Computed values

| Crystal | Symmetry | Theory | Result |
|---|---|---|---|
| AsHoS | Pnma | r2SCAN | NN As–As separation 2.53 Å; nearest-neighbour Ho–S distance 2.78 Å |
| In3O6V | R-3 | r2SCAN | nearest-neighbour V–O distance 2.01 Å; nearest-neighbour In–O distance 2.13 Å |
| Pd4SbTe | Cmc21 | r2SCAN | nearest-neighbour Pd–Sb distance 2.63 Å; nearest-neighbour Pd–Te distance 2.66 Å |
| Mg2Ag5Ga4 | P-1 | r2SCAN | NN Ga–Ga separation 2.57 Å; nearest-neighbour Ag–Ga distance 2.59 Å; nearest-neighbour Mg–Ag distance 2.78 Å |